Simulation summary

Li8N2Se in I41md, magnesium dopant on a lithium site (MgLi), Wyckoff site 8b, x = 0, y = 0.15, z = 0.19, growth conditions minimizing the defect formation energy
functional: r2SCAN with HSE06 band edges
remark: further charges may be stable
ΔEf(q = +1) with the Fermi energy at the VBM: -1.06 eV
ΔEf(q = -1) with the Fermi energy at the VBM: 5.59 eV

PdSeO3 in P21/m, monoclinic, substitutional Er on the Pd site, in equilibrium with the host's decomposition products
functional: r2SCAN+rVV10 with HSE06 band edges
remark: further charges may be stable
ΔEf(q = +1) with the Fermi energy at the VBM: 1.25 eV
ΔEf(q = 0) with the Fermi energy at the VBM: 2.94 eV